r²SCAN run on Sr2PtAu (space group P21/m) finished: unit cell volume = 222.2 Å³, number of atoms in the cell = 8
GGA-PBEsol run on ZrNbCAs (space group P6_3mc) finished: unit cell volume = 119.2 Å³, number of formula units Z = 2
optB86b-vdW run on Cd(OH)F (space group Pmn21) finished: unit cell volume = 93.04 Å³, number of atoms in the cell = 8
r²SCAN run on Rb2GeSb2 (space group Ibam) finished: unit cell volume = 812.8 Å³, number of formula units Z = 4, volume per atom = 40.64 Å³
r²SCAN run on LiMgLa2Ru2Si4 (space group C222) finished: unit cell volume (20 atoms) = 368.6 Å³
r²SCAN run on BaPbHf2O6 (space group Pmm2) finished: unit cell volume (Z = 1) = 143.5 Å³
r2SCAN+rVV10 run on BiSnTe2 (space group R-3m) finished: unit cell volume (hexagonal axes) = 383.0 Å³, number of atoms in the cell = 12, volume per atom = 31.92 Å³
r²SCAN run on YF3 (space group Pm-3m) finished: unit cell volume (4 atoms) = 82.48 Å³, volume per atom = 20.62 Å³
r²SCAN run on zinc-blende Si0.5Ge0.5 (space group F-43m) finished: unit cell volume = 170.5 Å³, number of atoms in the cell = 8
PET-OMat-S (machine-learned potential) run on InSc2N3 (space group Immm) finished: unit cell volume (Z = 2) = 144.3 Å³
r²SCAN run on Rh3Ga3Ge4 (space group I-42m) finished: unit cell volume (40 atoms) = 653.2 Å³
PET-MAD-S 1.6 (machine-learned potential) run on CsAgF2 (space group R-3m) finished: unit cell volume (hexagonal axes) = 234.8 Å³, number of formula units Z = 3, volume per atom = 19.57 Å³
GGA-PBEsol run on AlSb finished: unit cell volume (8 atoms) = 233.2 Å³, volume per atom = 29.16 Å³
GGA-PBE run on LiGd2TaO6 (space group P2_1/c) finished: unit cell volume (Z = 2) = 249.6 Å³
r²SCAN run on InAl3N3P (space group Cm) finished: unit cell volume (Z = 2) = 242.8 Å³
PBE+U run on MnNiAlO4 (space group Imma) finished: unit cell volume (28 atoms) = 290.6 Å³